With r²SCAN, we obtain for Al2Hf3 (P42/mnm) a cell volume V (20 atoms) of 391.6 Å³.
With GGA-PBEsol, we obtain for AgAl4CuIr2 (C222) a cell volume V (Z = 2) of 221.6 Å³.
Calculations on ClO6SrTl (P312) with GGA-PBEsol yield a cell volume V of 123.0 Å³ and a number of formula units Z of 1.
Calculations on WVC2 (Pmm2) with MACE-MPA-0 (machine-learned potential) yield a cell volume V of 39.35 Å³ and a number of atoms in the cell of 4.
Calculations on Hf4GeC2P (P-6m2) with GGA-PBEsol yield a cell volume V (8 atoms) of 121.4 Å³.
With r²SCAN, we obtain for Rh3Zn7 (C2/m) a cell volume V (20 atoms) of 270.0 Å³.
Calculations on GeSi3 (P-3m1) with GGA-PBEsol yield a cell volume V of 165.0 Å³, a number of formula units Z of 2 and a volume per atom of 20.62 Å³.
With r²SCAN, we obtain for Al8CuTi3 (P4/mmm) a cell volume V of 181.4 Å³ and a number of formula units Z of 1.
Calculations on B2 HfRu with rev-vdW-DF2 yield a cell volume V of 33.73 Å³, a number of atoms in the cell of 2 and a volume per atom of 16.86 Å³.
Calculations on F6KNiV (Imma) with PBE+U yield a cell volume V of 566.6 Å³ and a number of formula units Z of 4.
Calculations on TaCo2 (Fd-3m) with SevenNet-0 (machine-learned potential) yield a cell volume V of 305.1 Å³, a number of atoms in the cell of 24 and a volume per atom of 12.71 Å³.
With BEEF-vdW, we obtain for CuIr4Pd3 (Fmm2) a cell volume V (32 atoms) of 471.8 Å³.
Calculations on Al3As4In (P3m1) with r²SCAN yield a cell volume V of 193.6 Å³ and a number of atoms in the cell of 8.
With DFT-LDA, we obtain for GaPdSc (Cmcm) a cell volume V (12 atoms) of 196.6 Å³ and a volume per atom of 16.39 Å³.
With r²SCAN, we obtain for AuIn2La5 (Pbam) a cell volume V (16 atoms) of 513.4 Å³ and a volume per atom of 32.09 Å³.
With GGA-PBE, we obtain for O6ScSr2U (I4/m) a cell volume V (20 atoms) of 293.0 Å³ and a volume per atom of 14.65 Å³.
With r²SCAN, we obtain for Sc5Si4 (Cmce) a cell volume V of 696.2 Å³, a number of formula units Z of 4 and a volume per atom of 19.34 Å³.
Calculations on β-Ge3N4 (P63/m) with GGA-PBEsol yield a cell volume V (14 atoms) of 173.4 Å³.
With r²SCAN, we obtain for GdPdSb (F-43m) a cell volume V (12 atoms) of 290.2 Å³ and a volume per atom of 24.18 Å³.
With r²SCAN, we obtain for half-Heusler AuErPb a cell volume V of 306.0 Å³ and a number of formula units Z of 4.
With DFT-LDA, we obtain for InGaNAs (P3m1) a cell volume V of 71.79 Å³ and a number of atoms in the cell of 4.
With PBE+U, we obtain for CsFeO7V2 (P2/c) a cell volume V (22 atoms) of 312.4 Å³.
With MACE-MPA-0 (machine-learned potential), we obtain for Pd5Cu3 (P4/mmm) a cell volume V (8 atoms) of 114.1 Å³.
Calculations on Hf2PtSi2 (Immm) with GGA-PBEsol yield a cell volume V of 162.3 Å³ and a number of formula units Z of 2.
With SevenNet-l3i5 (machine-learned potential), we obtain for Al2BiLaO6 (P4/mmm) a cell volume V (Z = 1) of 110.1 Å³.
Calculations on CLiN (R3m) with r²SCAN yield a cell volume V (hexagonal axes) of 110.8 Å³, a number of formula units Z of 3 and a volume per atom of 12.31 Å³.
Calculations on OsSe2 (Pa-3) with B3LYP yield a cell volume V (Z = 4) of 221.6 Å³.
Calculations on Ba3Lu2O5Se (P4/mmm) with r²SCAN yield a cell volume V of 215.4 Å³ and a number of formula units Z of 1.
With PET-OMat (a learned potential that was trained on PBE), at its own relaxed structure and not DFT's, we obtain for MoSi2-type Hf2Cu (I4/mmm) a cell volume V (Z = 2) of 112.1 Å³.
Calculations on AlPt2 (I4/mmm) with vdW-DF-cx yield a cell volume V (6 atoms) of 87.18 Å³ and a volume per atom of 14.53 Å³.
With r²SCAN, we obtain for AuTi (P4/nmm) a cell volume V of 339.6 Å³ and a number of atoms in the cell of 20.
With GGA-PBEsol, we obtain for MgZn2-type Fe2Sc a cell volume V of 159.6 Å³, a number of formula units Z of 4 and a volume per atom of 13.30 Å³.